When orthorhombic Mg4Rh [#55] is calculated with DFT (r2SCAN), the colour CIELAB (L*) is 82, the colour CIELAB (a*) is 0.00, the colour CIELAB (b*) is 3 and the colour CIELAB (C*) is 3.
We ran DFT (r2SCAN) on Mn3NiP4 [Pm] and found that its elastic constant (C11) is 254 GPa, its elastic constant (C12) is 42.0 GPa, its elastic constant (C13) is 43.0 GPa, its elastic constant (C22) is 205 GPa, its elastic constant (C23) is 65.6 GPa and its elastic constant (C33) is 253 GPa.
When V(SO4)F [P-1] is calculated with r²SCAN+U, the bulk over shear modulus is 1.53, the longitudinal sound speed is 5.80 km/s, the transverse sound speed is 3.43 km/s, the mean sound speed is 3.80 km/s, the Debye temperature is 492 K and the minimum lattice thermal conductivity is 1.3 W/(m K).
When rhombohedral Y8BTe4S3 [#166] is calculated with r²SCAN+rVV10, the nearest neighbours (Y–B) is 2.61 Å, the nearest neighbours (Y–S) is 2.75 Å and the nearest neighbours (Y–Te) is 3.07 Å.
When triclinic C16H14N2O4 [#2] is calculated with r²SCAN+rVV10, the mean electron effective mass is 1.80 m_e.
We ran r²SCAN+rVV10 on orthorhombic BaSn2S4 (100) [#62] (top layer SnS, then 2 S, from the bulk band edges) and found that its surface electron affinity is 3.87 eV.
When cubic tantalum carbide (100) on cubic gallium antimonide (100) is calculated with r²SCAN+rVV10, the shortest distance across is 2.10 Å and the interface dipole is -0.62 eV.
When triclinic SrZn(OH)4·H2O [#2] is calculated with r²SCAN+rVV10, the shear modulus is 13 GPa and the Young's modulus is 34 GPa.
When monoclinic MgPd3P2 [#12] is calculated with DFT (r2SCAN), the mean Bader charge (Mg) is 1.66 e, the mean Bader charge (Pd) is -0.28 e and the mean Bader charge (P) is -0.42 e.
We ran r²SCAN+rVV10 on triclinic C15H23NO5 [#1] and found that its hole mass (along a) is 0.99 m_e and its hole mass (at 7° from the normal to the ab plane) is 34 m_e.
We ran DFT (r2SCAN) on monoclinic Ba5CmO6 [#12] and found that its states at the Fermi level per eV per atom of its element (Ba 5d) is 0.36, its states at the Fermi level per eV per atom of its element (Cm 6d) is 0.12, its states at the Fermi level per eV per atom of its element (Cm 5f) is 0.040 and its states at the Fermi level per eV per atom of its element (O 2p) is 0.015.
When hexagonal hafnium diboride (10-11) on rhombohedral In5Cl9(10-11) is calculated with r²SCAN+rVV10 (remark: this method failed a lab check: work of separation), the work of separation is 0.71 J/m².
When monoclinic NiVTe4 [#10] is calculated with r²SCAN+rVV10, the net magnetic moment is 0.00 μB/atom.
We ran DFT (r2SCAN) on monoclinic Ag2ZnSiO4 (10-1) [#7] (remark: may be polar) and found that its surface energy is 0.83 J/m2.
We ran DFT (r2SCAN) on rhombohedral Ba2Mg3Zn [#166] and found that its mean Bader basin volume (Ba) is 32.6 Å³, its mean Bader basin volume (Mg) is 28.3 Å³ and its mean Bader basin volume (Zn) is 39.9 Å³.
We ran r²SCAN+U+rVV10 on trigonal CsKMoBr6 [#149] and found that its energy above hull is 123 meV/atom and its density is 3.41 g/cm³.
When monoclinic K3LiPd2O6 [#12] is calculated with hybrid DFT (HSE06), the calculated least direct gap is 3.09 eV and the calculated band gap with spin-orbit coupling is 2.96 eV.
When the point defect V_Ru^0 in tetragonal Zr4RuPd [#123] (supercell size: 24 atoms) is calculated with rVV10, the density of states within about 0.4 eV of the Fermi level is 0.830 states/eV per atom.
When tetragonal Eu2Sc2Ge2O [#139] is calculated with DFT (r2SCAN), the field gradient Vzz (O) is 0.54 ×10²¹ V/m², the field gradient's asymmetry (O) is 0.00, the quadrupole coupling size (O) is 0.337 MHz and the highest NQR line (O) is 0.101 MHz.
We ran r²SCAN with spin–orbit coupling on monoclinic CuGaOS [#14] (remark: The undoped crystal's own electrons and holes change the coefficient by 10 μV/K or more up to 10¹⁹ per cm³ at 600 K and up to 10²⁰ at 900 K, and the second set's often at heavier doping and lower temperature too. Those values, of which some even have their sign reversed, hang on the gap, and on giving electrons and holes the same relaxation time. r2SCAN usually makes a gap too narrow. HSE06 gives these bands a gap of 1.33 eV) and found that its undoped conductivity over relaxation time (best conducting, 300 K) is 0.00087 ×10¹⁸ per Ω m s, its undoped conductivity over relaxation time (best conducting, 600 K) is 0.14 ×10¹⁸ per Ω m s, its undoped conductivity over relaxation time (best conducting, 900 K) is 0.90 ×10¹⁸ per Ω m s, its undoped conductivity over relaxation time (second, 300 K) is 0.00081 ×10¹⁸ per Ω m s, its undoped conductivity over relaxation time (second, 600 K) is 0.14 ×10¹⁸ per Ω m s and its undoped conductivity over relaxation time (second, 900 K) is 0.87 ×10¹⁸ per Ω m s.
When non-crystalline Fe76P15B9 is calculated with DFT (r2SCAN) (remark: a learned potential made the glass), the harmonic heat capacity (100 K) is 0.242 J/(g K), the harmonic heat capacity (150 K) is 0.342 J/(g K), the harmonic heat capacity (200 K) is 0.400 J/(g K), the harmonic heat capacity (250 K) is 0.435 J/(g K), the harmonic heat capacity (300 K) is 0.457 J/(g K) and the harmonic heat capacity (400 K) is 0.482 J/(g K).
When AgSn2GeTe4 [P2/m] is calculated with r²SCAN+rVV10, the field gradient Vzz (Ag) is 0.77 ×10²¹ V/m², the field gradient's asymmetry (Ag) is 0.20, the field gradient Vzz (Ge) is -0.67 ×10²¹ V/m², the field gradient's asymmetry (Ge) is 0.06, the quadrupole coupling size (Ge) is 3.18 MHz and the highest NQR line (Ge) is 0.530 MHz.
When monoclinic Zr2V2C3 [#12] is calculated with DFT (r2SCAN), the permittivity at 633 nm (ε1) is 3.0 and the permittivity at 633 nm (ε2) is 19.
We ran DFT (r2SCAN) on monoclinic BiSnO2F [#11] and found that its hole mass (at 2° from a) is 0.79 m_e, its hole mass (at 2° from the normal to the ab plane) is 1.6 m_e and its hole mass (along b) is 3.5 m_e.
We ran DFT (r2SCAN) on hexagonal Mg3Ru2CuSn3 [#189] and found that its formation energy is -0.11 eV/atom.
We ran DFT (r2SCAN) on cubic Zr6ZnSn [#200] and found that its formation energy is -0.25 eV/atom.
When triclinic C8H18Br4Si2 [#2] is calculated with r²SCAN+rVV10, the elastic constant (C45) is -0.1 GPa, the elastic constant (C46) is -0.1 GPa and the elastic constant (C56) is -0.3 GPa.
When Cs4La3PuO8 [R-3m] is calculated with DFT (r2SCAN), the net magnetic moment is 0.31 μB/atom.
When rhombohedral Cs4Sm3TmSe8 [#166] is calculated with r²SCAN+rVV10 shifted to the HSE06 gap (remark: 4f levels left out), the calculated onset above band gap is 0.59 eV, the onset of direct absorption at 10 per μm is 3.28 eV, the direct absorption at 589 nm is 0.00 per μm and the efficiency of an ideal solar cell 0.5 μm thick by direct absorption is 3.0 %.
We ran DFT (r2SCAN) on Ga3AlN4 [Pm] and found that its band edge's slope at 300 K (conduction edge at a fixed lattice) is -0.17 meV/K, its band edge's zero point shift (conduction edge at a fixed lattice) is -103 meV and its band edge's shift at 300 K (conduction edge at a fixed lattice) is -129 meV.
When YScRhPt [P4mm] is calculated with DFT (r2SCAN), the permittivity at 633 nm (ε1) is -6.2 and the permittivity at 633 nm (ε2) is 9.9.
We ran r²SCAN+U+rVV10 shifted to the HSE06 gap on monoclinic CrI2·2H2O [#12] and found that its calculated onset above band gap is 0.23 eV, its onset of direct absorption at 10 per μm is 4.10 eV, its direct absorption at 589 nm is 0.00 per μm and its efficiency of an ideal solar cell 0.5 μm thick by direct absorption is 7.8 %.